Simulation summary

DFT (PBEsol) predicts that NbTaY2O8 [P1, triclinic] has a volume of the conventional unit cell of 140.8 Å³, a number of formula units Z of 1 and a volume per atom of 11.73 Å³.
HSE06 hybrid DFT predicts that BaLi4Sb2 [R-3m] has a cell volume (hexagonal axes, 21 atoms) of 515.0 Å³.
DFT (PBE) gives ordered In0.5Al0.5N [P3m1, trigonal] a cell volume V (12 atoms) of 158.8 Å³.
MACE-MPA-0 (machine-learned potential) predicts that AlFeLa2O6 [P4/mmm, tetragonal] has a unit cell volume of 116.7 Å³, a number of formula units Z of 1 and a volume per atom of 11.67 Å³.
r2SCAN meta-GGA gives AuSCN [R3m, rhombohedral] a unit-cell volume (hexagonal axes) of 254.3 Å³, a number of formula units Z of 3 and a volume per atom of 21.19 Å³.
rVV10 predicts that C2N2O3 [Pnma, orthorhombic] has a volume of the conventional unit cell of 384.5 Å³, a number of formula units Z of 4 and a volume per atom of 13.73 Å³.
r2SCAN meta-GGA predicts that AgAu2 [P-3m1, trigonal] has a volume of the conventional unit cell of 52.35 Å³ and a number of atoms in the cell of 3.
DFT (PBE) gives half-Heusler BiNiSc a cell volume of 245.6 Å³ and a number of formula units Z of 4.
DFT-LDA gives GaIr2Sr2Si [P4mm, tetragonal] a unit-cell volume of 130.9 Å³ and a number of atoms in the cell of 6.
r2SCAN meta-GGA predicts that Heusler GaMnCo2 [Fm-3m, cubic] has a unit cell volume (Z = 4) of 183.0 Å³.
r2SCAN meta-GGA predicts that GaSc3B4 [Pmmm, orthorhombic] has a conventional cell volume of 96.32 Å³, a number of formula units Z of 1 and a volume per atom of 12.04 Å³.
HSE06 hybrid DFT predicts that Ru8Al7MnO32 [P-1, triclinic] has a volume of the unit cell (48 atoms) of 467.0 Å³.
DFT (PBE) predicts that Sc3LiNa2S6 [P2/m, monoclinic] has a unit cell volume (Z = 1) of 223.6 Å³.
r2SCAN meta-GGA gives Zr3MgO [Pm-3m, cubic] a unit cell volume of 91.45 Å³ and a number of atoms in the cell of 5.
DFT (PBEsol) predicts that In3AuBi4 [I-42m] has a unit cell volume of 580.6 Å³, a number of atoms in the cell of 16 and a volume per atom of 36.29 Å³.
MACE-MPA-0 (machine-learned potential) gives Zr5C4 [R-3m] a unit cell volume (hexagonal axes, 27 atoms) of 394.0 Å³ and a volume per atom of 14.59 Å³.
r2SCAN meta-GGA predicts that Pd2MnAs [Fm-3m, cubic] has a cell volume (16 atoms) of 244.6 Å³ and a volume per atom of 15.29 Å³.
DFT (PBEsol) predicts that PbLiMg10 [P-62m, hexagonal] has a unit cell volume of 271.7 Å³, a number of formula units Z of 1 and a volume per atom of 22.65 Å³.
r2SCAN meta-GGA predicts that GaCo2Ge2 [P-3m1, trigonal] has a unit cell volume (Z = 1) of 67.15 Å³ and a volume per atom of 13.43 Å³.
r2SCAN meta-GGA predicts that Tc2WZr [Fm-3m, cubic] has a cell volume V of 258.4 Å³, a number of formula units Z of 4 and a volume per atom of 16.15 Å³.
r2SCAN meta-GGA predicts that type-I clathrate Ge19P4Br4 has a cell volume V (Z = 2) of 1143 Å³.
r2SCAN meta-GGA gives SrCaAu [Pnma] a unit cell volume (Z = 4) of 378.6 Å³.
rev-vdW-DF2 predicts that ZrHf2S3Se3 [Cm, monoclinic] has a cell volume of 425.3 Å³ and a number of formula units Z of 2.
DFT (PBE) gives chalcopyrite copper gallium disulfide a unit cell volume of 306.8 Å³ and a number of atoms in the cell of 16.
MACE-MPA-0 (machine-learned potential) predicts that PuO [R-3m, rhombohedral] (remark: doubtful) has a cell volume (hexagonal axes) of 91.64 Å³, a number of atoms in the cell of 6 and a volume per atom of 15.27 Å³.
DFT (PBEsol) predicts that GaPO4 (gallium orthophosphate) [I-4, tetragonal] has a unit-cell volume (Z = 2) of 180.8 Å³.
r2SCAN meta-GGA gives Rh2O3(II)-type aluminum oxide a volume of the unit cell of 166.4 Å³ and a number of atoms in the cell of 20.
r2SCAN+rVV10 gives Sn2Be2As3P [C2, monoclinic] a volume of the conventional unit cell of 342.4 Å³, a number of formula units Z of 2 and a volume per atom of 21.40 Å³.
BLYP predicts that Zn2PN3 [Cmc21] has a unit-cell volume (24 atoms) of 266.6 Å³.
WC predicts that InGaAsSb [Pmm2] has a conventional cell volume of 115.8 Å³ and a number of atoms in the cell of 4.
vdW-DF3-opt2 predicts that Yb (ytterbium) [Fm-3m, cubic] has a unit-cell volume (4 atoms) of 131.7 Å³ and a volume per atom of 32.92 Å³.
SevenNet-l3i5 (machine-learned potential) predicts that RbBrCl2 [R-3m, rhombohedral] has a unit cell volume (hexagonal axes) of 401.4 Å³ and a number of formula units Z of 3.